DFT results

r²SCAN predicts that Cu2HgGeS2Se2 in C2 has a lowest optical phonon at the zone centre (negative if imaginary) of 39.85 cm⁻¹.

HSE06 gives InGa$_2$P$_2$Sb in Imm2 a lowest optical phonon at the zone centre (negative if imaginary) of 53.83 cm⁻¹.